At the DFT (r2SCAN) level, AlGe [P6_3/mmc] shows a transport spin polarisation P_t (negative for minority spin) of 0.00 %, a lowest plasma frequency ω_p along any direction of 4.11 eV, a highest Drude plasma frequency along any direction of 10.44 eV, a resistivity–mean free path product of 12.1 10⁻¹⁶ Ω m², a (ρλ)_min (best transport axis) of 5.9 10⁻¹⁶ Ω m² and a ρλ along the worst axis of 25.4 10⁻¹⁶ Ω m².
At the r²SCAN+rVV10 level, KNa2RbS2 [P4mm] shows a phonon cut-off frequency ν_max of 285 cm^-1, a highest zone-center longitudinal optical phonon frequency of 285 cm^-1, a centroid of the phonon DOS of 147 cm^-1, a Debye temp. (from avg. phonon frequency) of 283 K, a widest gap in the phonon density of states of 0 cm^-1 and a ZPE of 27.4 meV/atom.
According to r²SCAN with HSE06 band edges, a gallium monovacancy (V_Ga) in AlGaP2 [P-4m2] (remark: further charges may be stable) has a charge-state transition level (2−/3−) referenced to the VBM of 1.71 eV and a charge-state transition level (2−/3−) under the CBM of 0.58 eV.
According to DFT (r2SCAN), Tm3Ru4Ge13 [Pm-3n] has a Fermi-level DOS projected onto Tm 5d orbitals (per eV per Tm atom) of 0.27, a Fermi-level DOS projected onto Ru 4d orbitals (per eV per Ru atom) of 0.39, a Fermi-level DOS projected onto Ge 4s orbitals (per eV per Ge atom) of 0.029 and a Fermi-level DOS projected onto Ge 4p orbitals (per eV per Ge atom) of 0.25.